Calculated properties

r2SCAN run on Zr7Pd3 (P6_3mc) finished: unscreened free-carrier plasma energy ħω_p = 1.19 eV, minimum principal-axis bare plasma energy ħω_p,min = 1.13 eV, lowest plasmon energy = 14.65 eV, plasmonic figure of merit −ε′/ε″ at 633 nm = 0.22, solar absorptivity of the opaque material = 39 %, luminous transmittance T_lum for a 10 nm thin film = 22 %
r2SCAN run on Sr2Cu2ZrSe5 (C2/m), (31-1)-oriented surface, terminated by Cu over SrSe finished: perpendicular relaxation of the outermost copper atoms away from the slab's central plane = -0.67 angstrom
HSE06 run on CaMn(SeO4)2 (I-4m2) finished: calculated energy gap = 4.95 eV
r2SCAN run on Sr2Au3Al (Pmm2) finished: shortest Au–Al bond length = 2.54 angstrom, shortest Au–Au bond length = 2.81 angstrom, shortest Sr–Au bond length = 3.23 angstrom